Compound & Symmetry & experiment & Method & Result \\
\hline
monoclinic Cu$_{2}$SiSe$_{3}$ & Cc & - & DFT-HSE06 & calculated minimum direct band gap 1.48 eV \\
rhombohedral Mg$_{2}$ZnTeO$_{6}$ & R3 & - & DFT-HSE06 & calculated minimum direct band gap 4.44 eV; calculated density 5.24 g/cm³; energy relative to competing phases 32 meV atom⁻¹ \\
Sr(ClO4)2 & I-4 & - & DFT-r2SCAN & calculated minimum direct band gap 6.70 eV \\
tetragonal Sr$_{2}$NbO$_{3}$N & I4mm & - & r2SCANh & calculated minimum direct band gap 2.32 eV; calculated density 5.31 g/cm³; energy relative to competing phases 53 meV atom⁻¹ \\
tetragonal thallium mercury fluoride (Tl$_{2}$HgF$_{4}$) & P4/mmm & - & DFT-HSE06 & calculated minimum direct band gap 3.44 eV \\
bavsiite (BaVSi$_{2}$O$_{7}$) & - & - & r2SCAN+U & calculated minimum direct band gap 2.53 eV \\
CdCr$_{2}$S$_{4}$ thiospinel & - & - & DFT-PBE & calculated minimum direct band gap 0.86 eV \\
trigonal CsSc(SO$_{4}$)$_{2}$ & P-3m1 & CsSc(SO4)2 (trigonal, anhydrous alum type, P321): density 3.065 g/cm³ (293 K, pycnometry) & DFT-HSE06 & calculated minimum direct band gap 6.24 eV; calculated density 2.92 g/cm³; energy relative to competing phases -34 meV atom⁻¹ \\
tetragonal cadmium beryllium sulfide (Cd$_{4}$BeS$_{5}$) & I-4 & - & DFT-HSE06 & calculated minimum direct band gap 2.59 eV; calculated density 4.53 g/cm³; energy relative to competing phases 31 meV atom⁻¹ \\
tetragonal Ra$_{4}$Sb$_{2}$O & I4mm & - & DFT-HSE06 & calculated minimum direct band gap 1.21 eV \\
orthorhombic Al$_{2}$BAs$_{3}$ & Cmc2$_{1}$ & - & HSEsol & calculated minimum direct band gap 2.14 eV; calculated density 4.20 g/cm³; energy relative to competing phases 107 meV atom⁻¹ \\
rhombohedral lithium magnesium fluoride (LiMgF$_{3}$) & R3c & - & DFT-r2SCAN & calculated minimum direct band gap 8.75 eV \\
orthorhombic K$_{2}$MgSi$_{2}$N$_{4}$ & C222 & - & DFT-HSE06 & calculated minimum direct band gap 4.49 eV; calculated density 2.60 g/cm³ \\
tetragonal cesium sodium silver telluride (CsNaAg$_{2}$Te$_{2}$) & I4/mcm & - & DFT-r2SCAN & calculated minimum direct band gap 1.25 eV \\
hexagonal barium beryllium oxide (BaBe$_{3}$O$_{4}$) & P6$_{3}$22 & - & DFT-r2SCAN & calculated minimum direct band gap 4.83 eV \\
triclinic mercury molybdenum oxide (Hg$_{2}$Mo$_{2}$O$_{7}$) & P-1 & - & DFT-HSE06 & calculated minimum direct band gap 3.03 eV \\
orthorhombic Na$_{2}$HPO$_{4}$ & Pmn2$_{1}$ & - & DFT-HSE06 & calculated minimum direct band gap 6.23 eV \\
monoclinic rubidium scandium indium selenide (RbScInSe$_{3}$) & C2/m & - & r2SCAN+rVV10 & calculated minimum direct band gap 1.95 eV \\
Ruddlesden-Popper Ba$_{2}$SnO$_{4}$ & - & - & DFT-HSE06 & calculated minimum direct band gap 4.72 eV \\
orthorhombic AlOI & Pmmn & - & DFT-HSE06 & calculated minimum direct band gap 3.09 eV \\
monoclinic Cs$_{2}$Zn$_{10}$P$_{3}$I$_{13}$ & Cm & - & DFT-HSE06 & calculated minimum direct band gap 3.22 eV \\
Li2MgCr2O8 & P-3 & - & DFT-r2SCAN & calculated minimum direct band gap 3.14 eV \\
rhombohedral Cs$_{3}$PS$_{3}$ & R3m & - & DFT-HSE06 & calculated minimum direct band gap 3.42 eV \\
monoclinic SrPbP$_{2}$Se$_{6}$ & Pc & - & DFT-HSE06 & calculated minimum direct band gap 2.80 eV \\